Simulation summary

Sm$_2$VFeO$_6$ (space group P2$_1$/c, no. 14) by PBE+U → unit-cell volume 241.0 Å³, number of atoms in the cell 20
Sc$_2$RuIn (space group P4/mmm, no. 123) by PET-MAD-S 1.6 (machine-learned potential) → unit cell volume 76.85 Å³, number of atoms in the cell 4
Gd2NiAl4Si2 (space group I4/mmm) by PBEsol → unit-cell volume 320.6 Å³, number of formula units Z 2, volume per atom 17.81 Å³
In$_2$S (indium(I) sulfide) (space group P31m, no. 157) by PBEsol → unit-cell volume (9 atoms) 219.1 Å³, volume per atom 24.35 Å³
LaYAl$_2$O$_6$ (space group P4/mmm, no. 123) by MACE-MPA-0+D3(BJ) (machine-learned potential) → unit-cell volume (10 atoms) 104.7 Å³
PdGa (space group P213) by HSE06 → cell volume V (Z = 4) 119.3 Å³
wurtzite-derived beryllium silicon nitride by HSE06 → cell volume (Z = 4) 132.5 Å³
LaSc$_3$Se$_6$ (space group Imm2, no. 44) by r²SCAN → unit-cell volume (Z = 2) 516.7 Å³
Ag$_2$ZnCl$_4$ (space group I$\bar{4}$2m, no. 121) by r²SCAN → unit cell volume 385.3 Å³, number of atoms in the cell 14
InGa$_2$Al$_3$Sb$_6$ (space group P3m1, no. 156) by PBEsol+D3(BJ) → unit cell volume (Z = 1) 345.5 Å³, volume per atom 28.79 Å³
ordered GaP$_{0.6}$As$_{0.4}$ (space group R3m, no. 160) by PET-OMat-S (machine-learned potential) → unit cell volume (hexagonal axes) 660.1 Å³, number of atoms in the cell 30
CaMgAgY (space group F$\bar{4}$3m, no. 216) by rMS-RPBEl → unit cell volume (Z = 4) 435.4 Å³, volume per atom 27.21 Å³
ordered Ti$_{0.5}$Zr$_{0.5}$S$_2$ (space group P3m1, no. 156) by LDA → unit-cell volume 117.8 Å³, number of atoms in the cell 6, volume per atom 19.63 Å³
CsTlSn2Se6 (space group P1) by HSEsol → unit-cell volume 321.9 Å³, number of atoms in the cell 10
HfBe$_{13}$ (space group Fm$\bar{3}$c, no. 226) by r²SCAN → unit cell volume 985.6 Å³, number of formula units Z 8, volume per atom 8.800 Å³
C$_{22}$H$_{18}$Cl$_2$N$_2$Pd (space group P$\bar{1}$, no. 2) by r2SCAN+D3(BJ) → unit cell volume (45 atoms) 452.4 Å³, volume per atom 10.05 Å³